Calculated properties

We ran DFT-r2SCAN on CaAg2Al3 in P6/mmm and found that its total magnetic moment is 0.00 μB/formula unit. We ran DFT-r2SCAN on rhodium aluminum sulfide (Rh3Al2S) in I4/mmm and found that its net moment is 0.00 μB/formula unit.